Computed values

| Formula | Symmetry | Case | Theory | Remark | Result |
|---|---|---|---|---|---|
| Sr3Ga2P4 | C2/c | Sr on Ga's site | DFT-HSE06 | - | transition level above valence band (+1/-1) 0.50 eV; transition level below conduction band (+1/-1) 1.27 eV |
| NaY(PO4)F | C2/m, no. 12 | antisite Na on the Y sublattice | r2SCAN with HSE06 band edges | further charges may be stable | transition level above valence band (-1/-2) 2.44 eV; transition level below conduction band (-1/-2) 5.08 eV |
| BaGa4O7 | Pmn2_1, no. 31 | H interstitial | DD-RSH-CAM | - | transition level above valence band (+1/-1) 5.69 eV; transition level below conduction band (+1/-1) 0.80 eV |
| beta-silicon nitride | - | Ti–Mg defect pair (Ti_{Si}–Mg_{Si}) | PBE0 | - | transition level above valence band (0/-1) 1.45 eV; transition level above valence band (-1/-2) 1.71 eV |
| Ba2MgC6O6N6 | R-3, no. 148 | Co substituting for Mg | DFT-HSE06 | - | transition level above valence band (+1/0) 0.75 eV; transition level below conduction band (+1/0) 4.95 eV; transition level above valence band (0/-1) 4.97 eV; transition level below conduction band (0/-1) 0.73 eV |
| Ge2SiO6 | C2/c | Cl on O's site, site 8f at 0.25 0.05 0.71 | r2SCAN with HSE06 band edges | - | transition level above valence band (+1/-1) 3.84 eV; transition level below conduction band (+1/-1) 2.07 eV |
| InTa(PO4)2(SO4) | Cc, no. 9 | H interstitial | r2SCAN with HSE06 band edges | - | transition level above valence band (+1/0) 3.69 eV; transition level below conduction band (+1/0) 1.35 eV |
| potassium hexafluoroarsenate | R-3m, no. 166 | Si substituting for As | DD-RSH-CAM | further charges may be stable | transition level above valence band (+1/0) 4.89 eV; transition level below conduction band (+1/0) 8.32 eV; transition level above valence band (0/-1) 5.42 eV; transition level below conduction band (0/-1) 7.80 eV |
| Ga3AlN4 | P-43m | interstitial H | r2SCAN with HSE06 band edges | - | transition level above valence band (+1/-1) 2.80 eV; transition level below conduction band (+1/-1) 0.83 eV |
| calcium selenogallate | I422, no. 97 | Ga-site vacancy | DFT-HSE06 | - | transition level above valence band (-2/-3) 1.51 eV; transition level below conduction band (-2/-3) 1.12 eV |
| HgZnS2 | Pmn2_1, no. 31 | antisite S on the Hg sublattice | DFT-HSE06 | - | transition level above valence band (+2/+1) 0.42 eV; transition level below conduction band (+2/+1) 1.07 eV; transition level above valence band (+1/0) 0.56 eV; transition level below conduction band (+1/0) 0.94 eV; transition level above valence band (0/-2) 1.33 eV; transition level below conduction band (0/-2) 0.16 eV |
| Ba3(PO4)2 | R-3m | Y on Ba's site, site 3a at 0 0 0 | DFT-HSE06 | - | transition level above valence band (+1/0) 5.90 eV; transition level below conduction band (+1/0) 1.10 eV; transition level above valence band (0/-1) 5.92 eV; transition level below conduction band (0/-1) 1.08 eV; transition level above valence band (-1/-3) 5.97 eV; transition level below conduction band (-1/-3) 1.03 eV |